Computed values

| Formula | Method | Remark | Result | experiment |
|---|---|---|---|---|
| silver(110)/AlGaAs2(100) [zincblende (110)] interface | r2SCAN+rVV10 with HSE06 band edges | this method failed a lab check: a barrier's change between two metals on one substrate | E_c − E_F at the interface 1.03 eV; E_F − E_v at the interface 0.72 eV | - |
| ZrIr2/InGaP2(110) interface | r2SCAN with HSE06 band edges | this method failed its lab check | E_c − E_F at the interface 0.56 eV; E_F − E_v at the interface 1.17 eV | - |
| aluminum(110)/trigonal lanthanum oxide (01-11) interface | r2SCAN+rVV10 with HSE06 band edges | this method failed a lab check: a barrier's change between two metals on one substrate | E_c − E_F at the interface 1.48 eV; E_F − E_v at the interface 3.79 eV | - |
| Zn(0001) on LaAlO3(11−20) (rhombohedral perovskite structure) | r2SCAN+rVV10 with HSE06 band edges | - | E_c − E_F at the interface 1.10 eV | - |
| palladium(100)/praseodymium nitride (100) interface | r2SCAN+rVV10 with HSE06 band edges | this method failed a lab check: a barrier's change between two metals on one substrate; 4f levels left out | E_c − E_F at the interface -0.04 eV; E_F − E_v at the interface 0.46 eV | - |
| platinum(100)/zinc telluride (100) interface | r2SCAN+rVV10 with HSE06 band edges | this method failed a lab check: a barrier's change between two metals on one substrate | E_c − E_F at the interface 1.77 eV; E_F − E_v at the interface 0.268 eV | - |
| yttrium monosilicide/aluminum arsenide (001) interface | r2SCAN with HSE06 band edges | this method failed a lab check: a barrier's change between two contacts on one III–V crystal; this method failed a lab check: a barrier's change between two nitrides or other such compounds on Si or Ge | E_c − E_F at the interface -0.09 eV; E_F − E_v at the interface 2.08 eV | - |
| Pt(001) on ThO2(110) (fluorite structure) | r2SCAN+rVV10 with HSE06 band edges | - | E_c − E_F at the interface 3.54 eV | - |
| strontium oxide (001) (rock salt type) covered by silver(001) | r2SCAN+rVV10 with HSE06 band edges | - | E_c − E_F at the interface 2.35 eV | - |
| Co on GaAs(001) | r2SCAN with HSE06 band edges | this method failed a lab check: a barrier's change between two contacts on one III–V crystal; this method failed a lab check: a barrier's change between two nitrides or other such compounds on Si or Ge | E_c − E_F at the interface 0.67 eV; E_F − E_v at the interface 0.55 eV | Co on GaAs: Schottky barrier for electrons 0.86 eV (n-type, C-V), Schottky barrier for holes 0.61 eV (single crystal, (100) face, p-type, I-V) |
| ErPt2/6H-SiC(0001) interface | r2SCAN with HSE06 band edges | this method failed its lab check; 4f levels left out | E_c − E_F at the interface 1.35 eV; E_F − E_v at the interface 1.56 eV | - |
| cadmium fluoride (111) (fluorite type) covered by nickel(111) | r2SCAN+rVV10 with HSE06 band edges | - | E_c − E_F at the interface 0.489 eV | - |
| V3Ge on Ge(001) | r2SCAN with HSE06 band edges | - | E_c − E_F at the interface 0.58 eV; E_F − E_v at the interface 0.07 eV | - |
| niobium-tin(100)/cadmium oxide (100) interface | r2SCAN+rVV10 with HSE06 band edges | this method failed a lab check: a barrier's change between two metals on one substrate | E_c − E_F at the interface -0.92 eV; E_F − E_v at the interface 1.79 eV | - |
| copper(100)/CaGe2O5(10-1) interface | r2SCAN+rVV10 with HSE06 band edges | this method failed a lab check: a barrier's change between two metals on one substrate | E_c − E_F at the interface 1.81 eV; E_F − E_v at the interface 2.86 eV | - |
| indium bismuthide (001)/lutetium orthovanadate (110) interface | r2SCAN+rVV10 with HSE06 band edges | this method failed a lab check: a barrier's change between two metals on one substrate | E_c − E_F at the interface 0.50 eV; E_F − E_v at the interface 3.92 eV | - |
| Zr2Se(010)/potassium azide (100) interface | r2SCAN+rVV10 with HSE06 band edges | this method failed a lab check: a barrier's change between two metals on one substrate | E_c − E_F at the interface 1.56 eV; E_F − E_v at the interface 3.96 eV | - |
| indium oxide (110) (bixbyite structure) covered by iridium(111) | r2SCAN+rVV10 with HSE06 band edges | - | E_c − E_F at the interface 0.178 eV | - |
| erbium/zinc telluride (110) interface | r2SCAN with HSE06 band edges | this method failed a lab check: a barrier's change between two contacts on one III–V crystal; this method failed a lab check: a barrier's change between two nitrides or other such compounds on Si or Ge; 4f levels left out | E_c − E_F at the interface 0.603 eV; E_F − E_v at the interface 1.36 eV | - |
| yttrium phosphide (100)/ceria(110) interface | r2SCAN+rVV10 with HSE06 band edges | this method failed a lab check: a barrier's change between two metals on one substrate | E_c − E_F at the interface 0.78 eV; E_F − E_v at the interface 2.70 eV | - |
| indium monoselenide monolayer contacted by niobium nitride (100) | r2SCAN+rVV10 with HSE06 band edges | the sheet didn't stay whole; this method failed a lab check: a barrier's change between two contacts, against spectra | E_c − E_F at the interface 0.358 eV; E_F − E_v at the interface 2.054 eV | - |
| NbPd3(001)/aluminum arsenide (110) interface | r2SCAN+rVV10 with HSE06 band edges | this method failed a lab check: a barrier's change between two metals on one substrate | E_c − E_F at the interface 0.51 eV; E_F − E_v at the interface 1.47 eV | - |
| RhTe on c-BN(110) | r2SCAN with HSE06 band edges | this method failed its lab check | E_c − E_F at the interface 2.74 eV; E_F − E_v at the interface 3.04 eV | - |
| scandium oxide (110) (bixbyite type) covered by cobalt(0001) | r2SCAN+rVV10 with HSE06 band edges | - | E_c − E_F at the interface 2.32 eV | - |
| titanium carbide (100)/lithium bromide (100) interface | r2SCAN+rVV10 with HSE06 band edges | this method failed a lab check: a barrier's change between two metals on one substrate | E_c − E_F at the interface 3.64 eV; E_F − E_v at the interface 2.49 eV | - |
| copper monotelluride (001)/tetragonal germanium dioxide (100) interface | r2SCAN+rVV10 with HSE06 band edges | this method failed a lab check: a barrier's change between two metals on one substrate | E_c − E_F at the interface 0.00 eV; E_F − E_v at the interface 3.75 eV | - |
| TiRe on GaSb(110) | r2SCAN with HSE06 band edges | this method failed its lab check | E_c − E_F at the interface 0.26 eV; E_F − E_v at the interface 0.28 eV | - |
| terbium arsenide (100)/barium indate (100) interface | r2SCAN+rVV10 with HSE06 band edges | this method failed a lab check: a barrier's change between two metals on one substrate; 4f levels left out | E_c − E_F at the interface 1.59 eV; E_F − E_v at the interface 0.59 eV | - |
| Nb5Ge3(110)/polar orthorhombic zirconia(110) interface | r2SCAN+rVV10 with HSE06 band edges | this method failed a lab check: a barrier's change between two metals on one substrate | E_c − E_F at the interface 1.08 eV; E_F − E_v at the interface 4.42 eV | - |
| aluminum(111)/cesium oxide (0001) interface | r2SCAN+rVV10 with HSE06 band edges | this method failed a lab check: a barrier's change between two metals on one substrate | E_c − E_F at the interface 1.65 eV; E_F − E_v at the interface 0.616 eV | - |
| P42/mnm IrO2(100) on Pnnm InS(010) | r2SCAN+rVV10 with HSE06 band edges | this method failed a lab check: a barrier's change between two metals on one substrate | E_c − E_F at the interface 1.41 eV; E_F − E_v at the interface 0.478 eV | - |
| nickel monoaluminide (110)/zinc germanium nitride (010) interface | r2SCAN+rVV10 with HSE06 band edges | this method failed a lab check: a barrier's change between two metals on one substrate | E_c − E_F at the interface 1.19 eV; E_F − E_v at the interface 2.08 eV | - |